Computed values

## Mg2OSe in Pmmn, F on Se's site
r²SCAN with HSE06 band edges results
zero-phonon transition energy for hole capture by the q = 0 defect: 3.00 eV
relaxation energy for hole capture in charge state 0: 1.15 eV
PL band maximum ħω_max for radiative capture of a VBM hole in charge state 0: 1.86 eV
emission bandwidth at 300 K for hole capture by a center of charge 0: 0.62 eV

## vanadium nickel arsenide VNiAs in Pnma, uniaxial [100] strain of +3%, laterally clamped
DFT-r2SCAN results
mean NN distance: 2.370 angstrom
shortest As nearest-neighbour distance: 2.287 angstrom
maximum first-shell As–neighbour separation r_max: 2.670 angstrom

## ZrN(100) [Fm-3m]/CaSO4(010) [Cmcm] contact
r²SCAN+rVV10 with HSE06 band edges results
remark: this method failed a lab check: a barrier's change between two metals on one substrate
barrier height ΦBn: 1.71 eV
barrier height ΦBp: 6.50 eV

## clinopyroxene zinc metasilicate in C2/c
DFT-r2SCAN results
static k value: 8

## Ta6W5Ru intermetallic in Immm
optB86b-vdW results
DOS near EF (about ±0.4 eV): 0.552 states/eV per atom

## magnesium lutetium oxide MgLu3O in Pm-3m
DFT-r2SCAN results
V/N: 21 Å^3/atom

## IrRh3P8 in P1
DFT-HSE06 results
enthalpy of formation: -0.9 eV/atom

## calcium rhodium arsenide CaRhAs2 in P4/nmm
DFT-r2SCAN results
unscreened Drude ħω_p: 5.14 eV
unscreened plasma energy (minimum over polarisation directions): 1.26 eV
lowest-energy plasmon: 16.55 eV
solar absorptance at zero transmittance: 40 %
fraction of daylight transmitted by a 10-nm-thick film: 32 %
spectral width of the hyperbolic regime: 0.71 eV

## cesium strontium vanadium sulfide CsSrVS4 in P2_1/m
r²SCAN+rVV10 results
hole effective mass along the b axis: 0.56 m₀
hole band mass in a direction inclined at 3° to [100]: 3.5 m₀
hole effective mass at 3° from the c* axis: 30 m₀

## strontium platinum gallium phosphide Sr2Pt7GaP3 in I-4m2
DFT-r2SCAN results
DOS at EF: 0.34 per eV per atom

## scandium indium zinc selenide ScInZnSe3 in Cmcm, neutral vacant indium site (Va_In), 36-atom supercell, referenced to the pure elements
DFT (LDA) results
defect formation energy: 0.8 eV

## PbSc2O2 in I4/mmm
DFT-r2SCAN results
magnetic moment per atom: 0.0 μ_B/atom

## Al0.375Ga0.625N/In0.1875Al0.375Ga0.4375N on GaN(0001)
HSE06 + spin-orbit coupling results
remark: this method failed a lab check: barrier for holes
valence band offset of Al0.375Ga0.625N with respect to In0.1875Al0.375Ga0.4375N: -0.167 eV

## Zr5Ge4 in P41212
DFT-r2SCAN results
average vibrational frequency of the zirconium atoms: 169 cm-1
average vibrational frequency of the germanium atoms: 179 cm-1

## AsPSe3 in Ima2
r²SCAN+rVV10 results
As-site Vzz: -10.6 ×10²¹ V/m²
As-site field-gradient asymmetry parameter: 0.19
magnitude of CQ(As): 79.6 MHz
highest ν_NQR(As): 40.0 MHz
P-site Vzz: -8.03 ×10²¹ V/m²
P-site field-gradient asymmetry parameter: 0.12

## lanthanum nickel arsenide LaNiAs in P6_3/mmc
DFT-PBEsol results
lowest optical phonon frequency at Γ (imaginary shown as negative): 65.26 cm-1